Mo1 V5 (Cmmm) was studied in DFT (r2SCAN), where its ρλ along the worst axis equals 8.91 ×10⁻¹⁶ Ω m².

MoMnP (P-62m) was studied in DFT (r2SCAN), where its ρλ along the worst axis equals 34.1 ×10⁻¹⁶ Ω m².